Calculations on CuC2S2O6F6 (P-1) with HSE06+D3 (remark: with a line 89% as strong at 1301 cm⁻¹) yield a frequency ω of the mode with the highest IR intensity at the HSE06 level of 1227 cm-1.